First-principles data

r²SCAN+rVV10 predicts that Tl4IBr3 (Cmmm) has a V_zz at the I nucleus of 1.19 ×10²¹ V/m², a η_Q(I) of 0.89, an abs(C_Q) for I of 19.9 MHz and a maximum iodine nuclear quadrupole resonance (NQR) frequency of 5.35 MHz.
r²SCAN+U gives CuMgP2O7 (P2_1/c, #14) a V_zz at the Cu nucleus of -18.4 ×10²¹ V/m², a η_Q(Cu) of 0.41, an abs(C_Q) for Cu of 97.9 MHz, a maximum copper nuclear quadrupole resonance (NQR) frequency of 50.3 MHz, a V_zz at the Mg nucleus of 1.27 ×10²¹ V/m² and a η_Q(Mg) of 0.44.
DFT-r2SCAN gives La3Co2Si3 (P2_1/m, #11) a V_zz at the Co nucleus of -2.22 ×10²¹ V/m², a η_Q(Co) of 0.63, an abs(C_Q) for Co of 22.6 MHz and a maximum cobalt nuclear quadrupole resonance (NQR) frequency of 4.64 MHz.
r²SCAN+rVV10 predicts that RbTlMgBr6 (P312, #149) has a V_zz at the Rb nucleus of -2.13 ×10²¹ V/m², a η_Q(Rb) of 0.00, an abs(C_Q) for Rb of 6.87 MHz, a maximum rubidium nuclear quadrupole resonance (NQR) frequency of 3.44 MHz, a V_zz at the Tl nucleus of 0.079 ×10²¹ V/m² and a η_Q(Tl) of 0.00.
DFT-r2SCAN gives RuP3O9 (C2/c) a V_zz at the Ru nucleus of -20.8 ×10²¹ V/m², a η_Q(Ru) of 0.11, an abs(C_Q) for Ru of 231 MHz and a maximum ruthenium nuclear quadrupole resonance (NQR) frequency of 69.3 MHz.
r²SCAN+U gives FeF3 (P6/mmm) a V_zz at the Fe nucleus of -0.71 ×10²¹ V/m² and a η_Q(Fe) of 0.66.
r²SCAN+rVV10 predicts that La2Sn3Bi3 (Pmmm, #47) has a V_zz at the La nucleus of 2.40 ×10²¹ V/m², a η_Q(La) of 0.38, an abs(C_Q) for La of 12.0 MHz and a maximum lanthanum nuclear quadrupole resonance (NQR) frequency of 2.53 MHz.
r²SCAN+rVV10 predicts that C10H18AuClCuN4O4 (C2221) has a V_zz at the Cu nucleus of -8.45 ×10²¹ V/m², a η_Q(Cu) of 0.05, an abs(C_Q) for Cu of 45.0 MHz, a maximum copper nuclear quadrupole resonance (NQR) frequency of 22.5 MHz, a V_zz at the Cl nucleus of -0.23 ×10²¹ V/m² and a η_Q(Cl) of 0.59.
r²SCAN+U gives FrCo(SO4)2 (P-1, #2) a V_zz at the S nucleus of -2.71 ×10²¹ V/m², a η_Q(S) of 0.74, an abs(C_Q) for S of 4.54 MHz and a maximum sulfur nuclear quadrupole resonance (NQR) frequency of 2.47 MHz.
r²SCAN+U gives Cs2LiNpCl6 (Fm-3m) a V_zz at the Cs nucleus of 0.168 ×10²¹ V/m², a η_Q(Cs) of 0.00, an abs(C_Q) for Cs of 0.014 MHz, a maximum cesium nuclear quadrupole resonance (NQR) frequency of 0.003 MHz, a V_zz at the Li nucleus of 0.00 ×10²¹ V/m² and a V_zz at the Cl nucleus of 3.54 ×10²¹ V/m².
DFT-r2SCAN predicts that Ti3CuIn (C2/m, #12) has a V_zz at the Cu nucleus of -2.13 ×10²¹ V/m², a η_Q(Cu) of 0.60, an abs(C_Q) for Cu of 11.3 MHz, a maximum copper nuclear quadrupole resonance (NQR) frequency of 5.99 MHz, a V_zz at the In nucleus of 11.8 ×10²¹ V/m² and a η_Q(In) of 0.64.
DFT-r2SCAN predicts that Sr2Rh5Si4 (Fmmm, #69) has a V_zz at the Sr nucleus of 5.75 ×10²¹ V/m², a η_Q(Sr) of 0.67, an abs(C_Q) for Sr of 42.4 MHz, a maximum strontium nuclear quadrupole resonance (NQR) frequency of 6.81 MHz, a V_zz at the Si nucleus of -3.78 ×10²¹ V/m² and a η_Q(Si) of 0.80.